Computed values

Cd1 Mg3 Te4 (P$\bar{4}$m2), Te$_{\mathrm{i}}$, under the most favorable growth conditions for the defect | r2SCAN+rVV10 with HSE06 band edges | formation energy (E$_{F}$ = E$_{g}$/2): 1.39 eV
Ca2 O7 P2 (P2$_{1}$/c), holes | HSE06 + spin-orbit coupling (remark: The holes are so heavy that they may hop rather than move in bands, which the calculation assumes) | max. power factor/τ (T = 300 K): 6.5 ×10¹⁰ W/(m K² s) | max. power factor/τ (T = 600 K): 7.5 ×10¹⁰ W/(m K² s) | max. power factor/τ (T = 900 K): 7.7 ×10¹⁰ W/(m K² s)
As2 Na2 O1 Sc2 (I4/mmm), uniaxial [001] strain of +2.4% | DFT (r2SCAN) | calculated VBM–CBM gap: 0.00 eV
La3Al4Sn2 (P-62m) | DFT (r2SCAN) | V/N: 25.4 Å³ per atom
YAG (Y3Al5O12) (Ia-3d) | PBEsol, harmonic, on the crystal relaxed again in that | highest zone-center phonon frequency with LO-TO splitting: 847 cm^-1
Ga3 Ru1 Y3 (Cmcm) | DFT (r2SCAN) | density ρ: 6.45 g cm⁻³ | energy relative to the most stable decomposition products: 33 meV/atom | cohesive energy: 4.55 eV per atom | electronic density of states at the Fermi level N(E$_{F}$): 0.52 per eV per atom
(110) Ba9 Ge4 O1 surface (I4/m), top layer Ba, then Ge | DFT (r2SCAN) | tensile surface stress τ averaged over in-plane directions: 0.8 N/m
Ca3Al2O6 (I4/mmm), Al vacancy, in the growth that favours it most | r2SCAN with HSE06 band edges | formation energy (E$_{F}$ = E$_{g}$/2): 0.49 eV
YAl3N4 (Cm), manganese substitutional on yttrium | r2SCAN with HSE06 band edges (remark: Its formation energy is below zero at every Fermi level, so either the crystal takes up this defect in bulk, or a competing phase that would limit it isn't listed) | unpaired electron count at charge +2: 2 | unpaired electron count at charge +1: 3 | unpaired electron count at charge 0: 4 | unpaired electron count at charge -1: 5
Cd1 Mg1 Se2 (P3m1), vanadium incorporated on the Mg sublattice, under the most favorable growth conditions for the defect | r2SCAN+rVV10 with HSE06 band edges | formation energy (E$_{F}$ = E$_{g}$/2): 0.93 eV
Au2 Mg1 Sr2 (Immm) | DFT (r2SCAN) | DOS at the Fermi level: 0.45 per eV per atom
YInSe3 (P3m1) | r2SCAN and r2SCAN+rVV10 | static k value: 12.0
B1 In2 N1 Zr4 (P$\bar{3}$m1) | DFT (r2SCAN) | E$_{f}$: -0.88 eV per atom
Br8 Cd2 Cs1 Np1 (P$\bar{3}$) | r2SCAN+rVV10 | E$_{f}$: -1.45 eV per atom
Pd1 S1 Se1 (P2$_{1}$2$_{1}$2$_{1}$), temperature: 300, bands: hse06, carriers: electrons, doping: 19 | strained cells' levels (r2SCAN, without spin-orbit coupling) | CBM deformation potential E$_{def}$: 2.5 eV
TaRhPt2 (P4/mmm) | hybrid DFT (HSE06) | density of states N(E) averaged over approximately E$_{F}$ ± 0.2 eV: 0.158 states/eV per atom | Fermi velocity averaged over the Fermi surface: 4.484 10⁵ m/s